BaCu3Al2 [Cmmm, #65]; DFT (r2SCAN); atomic volume 18.5 Å3/atom
Ta2SnO6 [C2/c, #15]; DD-RSH-CAM; calculated E_g (direct) 3.617 eV